Calculated properties

Calculations on Zr3InCN [No. 164] with r2SCAN (remark: metallic, and in good metals electrons carry most of the heat) yield a bulk over shear modulus of 1.62, a longitudinal sound speed of 6.30 km/s, a transverse sound speed of 3.67 km/s, a mean sound speed of 4.07 km/s, a Debye temperature of 480 K and a minimum lattice thermal conductivity of 1.2 W/(m K).

With r2SCAN+U, we obtain for dicalcium ferrite [No. 62] a bulk over shear modulus of 2.29, a longitudinal sound speed of 7.35 km/s, a transverse sound speed of 3.86 km/s, a mean sound speed of 4.32 km/s, a Debye temperature of 555 K and a minimum lattice thermal conductivity of 1.6 W/(m K).

Calculations on TaNiAs [Pnma] with r2SCAN (remark: metallic, and in good metals electrons carry most of the heat) yield a bulk over shear modulus of 2.78, a longitudinal sound speed of 4.98 km/s, a transverse sound speed of 2.46 km/s, a mean sound speed of 2.76 km/s, a Debye temperature of 340 K and a minimum lattice thermal conductivity of 0.95 W/(m K).

Calculations on HfTi2InN [No. 123] with r2SCAN (remark: metallic, and in good metals electrons carry most of the heat) yield a bulk over shear modulus of 2.54, a longitudinal sound speed of 5.29 km/s, a transverse sound speed of 2.69 km/s, a mean sound speed of 3.01 km/s, a Debye temperature of 358 K and a minimum lattice thermal conductivity of 0.95 W/(m K).

Calculations on Pt4Cu5Al [P-1] with r2SCAN (remark: metallic, and in good metals electrons carry most of the heat) yield a bulk over shear modulus of 3.24, a longitudinal sound speed of 4.51 km/s, a transverse sound speed of 2.11 km/s, a mean sound speed of 2.37 km/s, a Debye temperature of 299 K and a minimum lattice thermal conductivity of 0.87 W/(m K).

Calculations on YRhIn4Ga [No. 123] with r2SCAN (remark: metallic, and in good metals electrons carry most of the heat) yield a bulk over shear modulus of 1.94, a longitudinal sound speed of 4.16 km/s, a transverse sound speed of 2.30 km/s, a mean sound speed of 2.56 km/s, a Debye temperature of 273 K and a minimum lattice thermal conductivity of 0.62 W/(m K).

Calculations on Ti3Se2S4 [No. 156] with r2SCAN+rVV10 yield a bulk over shear modulus of 1.43, a longitudinal sound speed of 4.42 km/s, a transverse sound speed of 2.66 km/s, a mean sound speed of 2.94 km/s, a Debye temperature of 321 K and a minimum lattice thermal conductivity of 0.73 W/(m K).

With r2SCAN, we obtain for Y7Ga2Te2 [No. 44] (remark: metallic, and in good metals electrons carry most of the heat) a bulk over shear modulus of 1.77, a longitudinal sound speed of 4.40 km/s, a transverse sound speed of 2.50 km/s, a mean sound speed of 2.78 km/s, a Debye temperature of 272 K and a minimum lattice thermal conductivity of 0.57 W/(m K).